Simulation summary

With r2SCAN, we obtain for TlAg2Te2 (#139) a ΔHf of -0.2 eV/atom.